Computed values

Q: What does DFT-PBEsol give for AgAlSe2 (space group P-4m2) (-3% biaxial strain in the (001) plane)?
A: The strong optical absorption onset E<sub>onset</sub> at 10 μm⁻¹ is 2.698 eV, the R at 589 nm is 26.27 %, the refractive index at 589 nm is 3.070, the extinction coefficient at 589 nm is 0.301, the refractive index at 193 nm is 2.137 and the extinction coefficient at 193 nm is 2.080.
Experimentally, unstrained AgAlSe2 (chalcopyrite, I-42d) has a refractive index of 2.47.

Q: What does DFT-r2SCAN give for orthorhombic BiTaO<sub>4</sub>?
A: The strong optical absorption onset E<sub>onset</sub> at 10 μm⁻¹ is 4.246 eV, the R at 589 nm is 17.57 %, the refractive index at 589 nm is 2.443, the extinction coefficient at 589 nm is 0.000, the refractive index at 193 nm is 1.999 and the extinction coefficient at 193 nm is 1.832.

Task: estimate the DFT (LDA) result for Cs3H2F (space group Immm).
Answer: strong optical absorption onset E<sub>onset</sub> at 10 μm⁻¹ 3.174 eV, R at 589 nm 9.913 %, refractive index at 589 nm 1.919, extinction coefficient at 589 nm 0.000, refractive index at 193 nm 1.545 and extinction coefficient at 193 nm 0.670

Task: estimate the DFT (LDA) result for Be<sub>8</sub>CoIrAl<sub>2</sub> (space group P-4m2, tetragonal) ((1+1) SL).
Answer: strong optical absorption onset E<sub>onset</sub> at 10 μm⁻¹ 1.093 eV, R at 589 nm 47.26 %, refractive index at 589 nm 4.394, extinction coefficient at 589 nm 2.058, refractive index at 193 nm 1.799 and extinction coefficient at 193 nm 2.636

Task: estimate the GW (G₀W₀@HSE06) result for BaIn<sub>2</sub>O<sub>4</sub> (space group P2<sub>1</sub>/m, monoclinic).
Answer: strong optical absorption onset E<sub>onset</sub> at 10 μm⁻¹ 5.030 eV, R at 589 nm 9.595 %, refractive index at 589 nm 1.897, extinction coefficient at 589 nm 0.000, refractive index at 193 nm 2.267 and extinction coefficient at 193 nm 0.455

Q: What does DFT-r2SCAN give for tetragonal InTe (space group I4/mcm, tetragonal) (+0.8% [001] uniaxial strain)?
A: The strong optical absorption onset E<sub>onset</sub> at 10 μm⁻¹ is 1.884 eV, the R at 589 nm is 42.21 %, the refractive index at 589 nm is 4.584, the extinction coefficient at 589 nm is 0.738, the refractive index at 193 nm is 1.043 and the extinction coefficient at 193 nm is 2.161.

Q: What does revTPSS give for MgCd<sub>2</sub>HgS<sub>4</sub> (space group I-42m, tetragonal) (+1.6% [100] uniaxial strain)?
A: The strong optical absorption onset E<sub>onset</sub> at 10 μm⁻¹ is 2.747 eV, the R at 589 nm is 20.92 %, the refractive index at 589 nm is 2.657, the extinction coefficient at 589 nm is 0.257, the refractive index at 193 nm is 2.164 and the extinction coefficient at 193 nm is 1.597.

Task: estimate the DFT-r2SCAN result for Ga<sub>4</sub>Si<sub>3</sub>GeO<sub>14</sub> (space group R-3m, rhombohedral).
Answer: strong optical absorption onset E<sub>onset</sub> at 10 μm⁻¹ 4.606 eV, R at 589 nm 11.41 %, refractive index at 589 nm 2.020, extinction coefficient at 589 nm 0.000, refractive index at 193 nm 2.106 and extinction coefficient at 193 nm 0.500

Q: What does SCAN give for ScN (space group P42/mnm)?
A: The strong optical absorption onset E<sub>onset</sub> at 10 μm⁻¹ is 3.533 eV, the R at 589 nm is 19.91 %, the refractive index at 589 nm is 2.612, the extinction coefficient at 589 nm is 0.000, the refractive index at 193 nm is 2.417 and the extinction coefficient at 193 nm is 1.809.
Experimentally, ScN (Fm-3m) has a refractive index of 2.46.

Task: estimate the DFT-PBEsol result for chalcopyrite CuBSe<sub>2</sub> ((100)-plane biaxial strain: +1%).
Answer: strong optical absorption onset E<sub>onset</sub> at 10 μm⁻¹ 2.388 eV, R at 589 nm 35.62 %, refractive index at 589 nm 3.959, extinction coefficient at 589 nm 0.092, refractive index at 193 nm 2.536 and extinction coefficient at 193 nm 2.123

Q: What does AK13 give for beta-PbO (space group Pbcm, orthorhombic) ([010] axis strained by +2%, remaining dimensions unchanged)?
A: The strong optical absorption onset E<sub>onset</sub> at 10 μm⁻¹ is 3.561 eV, the R at 589 nm is 17.45 %, the refractive index at 589 nm is 2.435, the extinction coefficient at 589 nm is 0.000, the refractive index at 193 nm is 2.057 and the extinction coefficient at 193 nm is 1.450.
Measurements on unstrained PbO (massicot, Pbcm) find a refractive index of 2.5.

Q: What does r2SCANh give for Mg2AsP7 (space group P1)?
A: The strong optical absorption onset E<sub>onset</sub> at 10 μm⁻¹ is 2.752 eV, the R at 589 nm is 29.77 %, the refractive index at 589 nm is 3.396, the extinction coefficient at 589 nm is 0.127, the refractive index at 193 nm is 2.521 and the extinction coefficient at 193 nm is 2.584.

Q: What does DFT-r2SCAN give for YLuMg<sub>2</sub>P<sub>2</sub>O<sub>2</sub> (space group P2/m, monoclinic)?
A: The strong optical absorption onset E<sub>onset</sub> at 10 μm⁻¹ is 3.728 eV, the R at 589 nm is 21.71 %, the refractive index at 589 nm is 2.745, the extinction coefficient at 589 nm is 0.000, the refractive index at 193 nm is 1.565 and the extinction coefficient at 193 nm is 2.370.

Task: estimate the DFT-HSE06 result for AuTlI<sub>4</sub> (space group C2/m, monoclinic).
Answer: strong optical absorption onset E<sub>onset</sub> at 10 μm⁻¹ 1.992 eV, R at 589 nm 24.20 %, refractive index at 589 nm 2.705, extinction coefficient at 589 nm 0.740, refractive index at 193 nm 1.288 and extinction coefficient at 193 nm 1.322

Q: What does DFT-PBEsol give for BaCaMg<sub>4</sub>Sb<sub>4</sub> (space group Cmme, orthorhombic) ((2+2) SL)?
A: The strong optical absorption onset E<sub>onset</sub> at 10 μm⁻¹ is 1.399 eV, the R at 589 nm is 48.45 %, the refractive index at 589 nm is 4.591, the extinction coefficient at 589 nm is 2.089, the refractive index at 193 nm is 0.600 and the extinction coefficient at 193 nm is 2.036.

Q: What does DFT-r2SCAN give for Sr2MgZnP2F2 (space group P-4m2) (1 + 1 superlattice)?
A: The strong optical absorption onset E<sub>onset</sub> at 10 μm⁻¹ is 3.353 eV, the R at 589 nm is 22.45 %, the refractive index at 589 nm is 2.801, the extinction coefficient at 589 nm is 0.020, the refractive index at 193 nm is 1.167 and the extinction coefficient at 193 nm is 2.160.

Q: What does DFT-PBEsol give for Ba<sub>2</sub>BiSbO<sub>6</sub> (space group Cm, monoclinic)?
A: The strong optical absorption onset E<sub>onset</sub> at 10 μm⁻¹ is 1.641 eV, the R at 589 nm is 20.48 %, the refractive index at 589 nm is 2.473, the refractive index at 193 nm is 2.157 and the extinction coefficient at 193 nm is 1.088.